Simulation summary

- Re4Mn in R-3m: DFT-r2SCAN density 18.20 g/cm³, energy above competing phases 43 meV/atom, cohesive energy 6.65 eV/atom, states at Fermi level 0.59 per eV per atom